First-principles data

MnNb<sub>2</sub>Zr (P4/mmm) | SevenNet-l3i5 (machine-learned potential) | C<sub>44</sub> 26.30 GPa | Poisson's ratio ν<sub>H</sub> in the Hill approximation 0.406 | polycrystalline longitudinal sound velocity 4.797 km s⁻¹ | polycrystalline transverse sound velocity 1.912 km s⁻¹ | Debye temperature (elastic) 246.4 K
NaAlSe2 (P-3m1) | SevenNet-0+D3(BJ) (machine-learned potential) | C<sub>44</sub> 23.10 GPa | Poisson's ratio ν<sub>H</sub> in the Hill approximation 0.284 | polycrystalline longitudinal sound velocity 4.689 km s⁻¹ | polycrystalline transverse sound velocity 2.577 km s⁻¹ | Debye temperature (elastic) 312.0 K
NiMoNb<sub>2</sub> (Fm-3m) | BEEF-vdW | C<sub>44</sub> 75.72 GPa | Poisson's ratio ν<sub>H</sub> in the Hill approximation 0.363 | polycrystalline longitudinal sound velocity 5.539 km s⁻¹ | polycrystalline transverse sound velocity 2.565 km s⁻¹ | Debye temperature (elastic) 341.9 K
CrTiSi<sub>3</sub>C<sub>5</sub> (P3m1) | HSEsol | C<sub>44</sub> 58.18 GPa | largest local spin magnetic moment μ<sub>spin</sub> 2.068 μB | Poisson's ratio ν<sub>H</sub> in the Hill approximation 0.295 | polycrystalline longitudinal sound velocity 9.648 km s⁻¹ | polycrystalline transverse sound velocity 5.199 km s⁻¹ | Debye temperature (elastic) 779.5 K
Sc2Co3In (P63/mmc) | PET-OMat-S (machine-learned potential) (remark: doubtful: it relaxed to a cell whose proportions differ from the given one's by over 8%) | C<sub>44</sub> 12.95 GPa | Poisson's ratio ν<sub>H</sub> in the Hill approximation 0.382 | polycrystalline longitudinal sound velocity 4.739 km s⁻¹ | polycrystalline transverse sound velocity 2.068 km s⁻¹ | Debye temperature (elastic) 278.0 K
NiPtIr<sub>2</sub> (I-4m2) | PET-OMat-S (machine-learned potential) | C<sub>44</sub> 140.3 GPa | Poisson's ratio ν<sub>H</sub> in the Hill approximation 0.303 | polycrystalline longitudinal sound velocity 4.775 km s⁻¹ | polycrystalline transverse sound velocity 2.539 km s⁻¹ | Debye temperature (elastic) 351.2 K
Sb<sub>4</sub>Te<sub>2</sub>S (R-3m) | DFT (LDA) | C<sub>44</sub> 43.62 GPa | Poisson's ratio ν<sub>H</sub> in the Hill approximation 0.257
PbGeAs2 (P-4m2) | vdW-DF (remark: doubtful: it relaxed to a cell whose proportions differ from the given one's by over 8%) | C<sub>44</sub> -15.63 GPa
In<sub>6</sub>Ga<sub>2</sub>Mn (P-62m) | MACE-MPA-0 (machine-learned potential) (remark: doubtful: it relaxed to a cell whose proportions differ from the given one's by over 8%) | C<sub>44</sub> 7.88 GPa | Poisson's ratio ν<sub>H</sub> in the Hill approximation 0.447 | polycrystalline longitudinal sound velocity 2.456 km s⁻¹ | polycrystalline transverse sound velocity 0.762 km s⁻¹ | Debye temperature (elastic) 90.59 K